Computed values

1. amorphous Si11As8Te81: r²SCAN with HSE06's shift (remark: a learned potential made the glass) refractive index at 1550 nm 4.338
2. amorphous Ge39Sb28Se33: r²SCAN with HSE06's shift (remark: a learned potential made the glass) refractive index at 1550 nm 4.349
3. amorphous As24Sb21Ge9Se46: r²SCAN with HSE06's shift (remark: a learned potential made the glass) refractive index at 1550 nm 3.307
4. amorphous Sb47Ga13Te40: r²SCAN with HSE06's shift (remark: a learned potential made the glass) refractive index at 1550 nm 5.073
5. amorphous Sb24In18Se58: r²SCAN with HSE06's shift (remark: a learned potential made the glass) refractive index at 1550 nm 3.156
6. amorphous Sb55Te40S5: r²SCAN with HSE06's shift (remark: a learned potential made the glass) refractive index at 1550 nm 5.297
7. amorphous Ge34Sb23Te22Se21: r²SCAN with HSE06's shift (remark: a learned potential made the glass) refractive index at 1550 nm 4.619